First-principles data

r²SCAN predicts that TiNiIrPt (space group Pmmm) has an absorption of a small sphere in water (400 to 700 nm) of 6.3 μm²/μm³ and an absorption of a small sphere in water (700 to 1350 nm) of 2.2 μm²/μm³.

r2SCAN+U gives trigonal AgMnVCl6 (space group #163) an electrons per atom (filled shells, Ag 4d) of 9.9, a band centre from the valence band top (filled shells, Ag 4d) of -1.90 eV, an electrons per atom (filled shells, Mn 3d) of 5.2, a band centre from the valence band top (filled shells, Mn 3d) of -3.27 eV, an electrons per atom (filled shells, V 3d) of 3.4 and a band centre from the valence band top (filled shells, V 3d) of -2.35 eV.

r²SCAN predicts that Hf4Al3 (space group P6/mmm) has a volume of 19 Å³ per atom.

PET-OMAD-S (machine-learned potential) gives cubic MgLaCu2 (space group #225) a lowest optical phonon at the zone centre (negative if imaginary) of 61.58 cm⁻¹.

rVV10 gives triclinic C4H10Se (space group #1) a volume of 9 Å³ per atom.

r2SCAN + spin-orbit coupling gives monoclinic Ag2In2Te3S (space group #5) (remark: The undoped crystal's own electrons and holes change the coefficient by 10 μV/K or more up to 10¹⁸ per cm³ at 600 K and up to 10¹⁹ at 900 K, and the second set's often at heavier doping and lower temperature too. Those values, of which some even have their sign reversed, hang on the gap, and on giving electrons and holes the same relaxation time. r2SCAN usually makes a gap too narrow. HSE06 gives these bands a gap of 0.94 eV) a undoped Seebeck coefficient (300 K) of -616 μV/K, a undoped Seebeck coefficient (600 K) of -333 μV/K and a undoped Seebeck coefficient (900 K) of -229 μV/K.

r²SCAN predicts that orthorhombic NiIrSn2 (space group #58) has a mean Bader basin volume (Ni) of 14.1 Å³, a mean Bader basin volume (Ir) of 22.0 Å³ and a mean Bader basin volume (Sn) of 18.8 Å³.

HSE06 predicts that S vacancy in TiS2 (space group R-3m) (remark: further charges may be stable) has a transition level above valence band (+2/+1) of 0.64 eV, a transition level below conduction band (+2/+1) of 0.02 eV, a transition level above valence band (+1/0) of 0.66 eV and a transition level below conduction band (+1/0) of 0.00 eV.

PBEsol gives orthorhombic ScSO (space group #64) (remark: doubtful: two programs disagree under PBEsol) a lowest optical phonon at the zone centre (negative if imaginary) of 79.59 cm⁻¹.

r2SCAN shifted to the HSE06 gap gives orthorhombic K2PdS2 (space group #71) a calculated onset above band gap of 0.62 eV, an onset of direct absorption at 10 per μm of 3.08 eV, a direct absorption at 589 nm of 0.00 per μm and an efficiency of an ideal solar cell 0.5 μm thick by direct absorption of 4.6 %.

r²SCAN predicts that rhombohedral ordered PtGa0.25Al0.75 (space group #146) has a nearest neighbours (Pt–Al) of 2.60 Å and a nearest neighbours (Pt–Ga) of 2.61 Å.

PBEsol gives triclinic BaAu2SiS3Se (space group #1) an electron effective mass of 0.30 electron masses.

r²SCAN gives orthorhombic NiZn2 (space group #63) a states at the Fermi level per eV per atom of its element (Ni 3d) of 0.40 and a states at the Fermi level per eV per atom of its element (Zn 3d) of 0.008.

r²SCAN predicts that La3As2Te (space group P-3m1) has a plasma energy (a) of 3.4 eV and a plasma energy (c) of 2.0 eV.

r²SCAN gives rhombohedral DyZnPO (space group #166) (at 300 K) a frequency below which heat is carried in 100 nm grains (50%) of 79 cm-1 and a frequency below which heat is carried in 100 nm grains (90%) of 141 cm-1.

r²SCAN predicts that CuSn2 (space group Fm-3m) (remark: metallic, and in good metals electrons carry most of the heat) has an electronic thermal conductivity by Wiedemann Franz at 300 K of 96 W/(m K), a bulk over shear modulus of 5.74, a longitudinal sound speed of 3.44 km/s, a transverse sound speed of 1.29 km/s, a mean sound speed of 1.47 km/s, a Debye temperature of 156 K and a minimum lattice thermal conductivity of 0.43 W/(m K).